1. orthorhombic As1 Co5 Ga2 (space group Pbam): r2SCAN energy above hull 104 meV/atom, cohesive energy 4.08 eV/atom, states at Fermi level 0.43 per eV per atom, unenhanced Sommerfeld coefficient 8.16 mJ/(mol K²), density 9.10 g/cm³
2. cubic La1 Sr7 (space group Fm-3m): r2SCAN energy above hull 63 meV/atom, cohesive energy 2.00 eV/atom, states at Fermi level 0.83 per eV per atom, unenhanced Sommerfeld coefficient 15.68 mJ/(mol K²), density 2.86 g/cm³
3. tetragonal Cu4 Sc3 Zr1 (space group P4/mmm): r2SCAN energy above hull 17 meV/atom, cohesive energy 4.40 eV/atom, states at Fermi level 0.63 per eV per atom, unenhanced Sommerfeld coefficient 11.84 mJ/(mol K²), density 5.85 g/cm³
4. monoclinic C3 Sc4 Si3 W2 (space group C2/c): r2SCAN energy above hull 0.0 meV/atom, cohesive energy 6.39 eV/atom, states at Fermi level 0.30 per eV per atom, unenhanced Sommerfeld coefficient 8.5 mJ/(mol K²), density 6.34 g/cm³, formation energy with spin-orbit coupling -0.636 eV/atom
5. orthorhombic In1 Nb3 (space group Cmcm): r2SCAN energy above hull 11 meV/atom, cohesive energy 5.50 eV/atom, states at Fermi level 0.58 per eV per atom, unenhanced Sommerfeld coefficient 5.44 mJ/(mol K²), density 8.72 g/cm³
6. trigonal Ag1 Au2 Cl9 K3 (space group P-3m1): r²SCAN+rVV10 energy above hull 42 meV/atom, cohesive energy 2.92 eV/atom, states at Fermi level 0.15 per eV per atom, unenhanced Sommerfeld coefficient 5.4 mJ/(mol K²), density 4.06 g/cm³, formation energy with spin-orbit coupling -1.234 eV/atom
7. delta-Pd2Al3 (space group P-3m1): r2SCAN energy above hull 0.0 meV/atom, cohesive energy 4.60 eV/atom, states at Fermi level 0.22 per eV per atom, unenhanced Sommerfeld coefficient 2.55 mJ/(mol K²), density 6.14 g/cm³ [experimental value: density = 6.132 g/cm³ (X-ray)]
8. tetragonal Fe2 Ta1 Y1 (space group P4/mmm): r2SCAN energy above hull 213 meV/atom, cohesive energy 5.20 eV/atom, states at Fermi level 0.88 per eV per atom, unenhanced Sommerfeld coefficient 8.28 mJ/(mol K²), density 8.94 g/cm³, formation energy with spin-orbit coupling 0.146 eV/atom
9. orthorhombic Ca3 Ga9 Rh2 (space group Immm): r2SCAN energy above hull 43 meV/atom, cohesive energy 3.64 eV/atom, states at Fermi level 0.44 per eV per atom, unenhanced Sommerfeld coefficient 14.6 mJ/(mol K²), density 6.24 g/cm³
10. UMoB4 (space group Pbam): r2SCAN energy above hull 5 meV/atom, states at Fermi level 0.45 per eV per atom, unenhanced Sommerfeld coefficient 6.30 mJ/(mol K²), density 9.89 g/cm³, formation energy with spin-orbit coupling -0.598 eV/atom
11. monoclinic Ga2 La3 Pt4 (space group C2/m): r2SCAN energy above hull 18 meV/atom, cohesive energy 5.62 eV/atom, states at Fermi level 0.79 per eV per atom, unenhanced Sommerfeld coefficient 16.65 mJ/(mol K²), density 11.13 g/cm³, formation energy with spin-orbit coupling -1.123 eV/atom
12. orthorhombic Ga1 N1 Si1 Y4 (space group Cmcm): r2SCAN energy above hull 78 meV/atom, cohesive energy 5.12 eV/atom, states at Fermi level 0.12 per eV per atom, unenhanced Sommerfeld coefficient 2.03 mJ/(mol K²), density 4.82 g/cm³
13. triclinic Cl8 Cs1 H2 Te1 (space group P-1): r²SCAN+rVV10 energy above hull 31 meV/atom, cohesive energy 2.51 eV/atom, states at Fermi level 0.70 per eV per atom, unenhanced Sommerfeld coefficient 19.8 mJ/(mol K²), density 2.95 g/cm³, formation energy with spin-orbit coupling -0.965 eV/atom
14. cubic In2 Ir1 Pd1 (space group Fm-3m): r2SCAN energy above hull 59 meV/atom, cohesive energy 4.35 eV/atom, states at Fermi level 0.47 per eV per atom, unenhanced Sommerfeld coefficient 4.44 mJ/(mol K²), density 12.8 g/cm³, formation energy with spin-orbit coupling -0.327 eV/atom
15. Li2PdCl5 (space group Cmcm): r²SCAN+rVV10 energy above hull 37 meV/atom, cohesive energy 3.15 eV/atom, states at Fermi level 0.07 per eV per atom, unenhanced Sommerfeld coefficient 1.36 mJ/(mol K²), density 2.88 g/cm³
16. tetragonal Pt2 Rh1 Ta3 (space group P4/mmm): r2SCAN energy above hull 25 meV/atom, cohesive energy 7.40 eV/atom, states at Fermi level 0.63 per eV per atom, unenhanced Sommerfeld coefficient 8.94 mJ/(mol K²), density 17.98 g/cm³, formation energy with spin-orbit coupling -0.625 eV/atom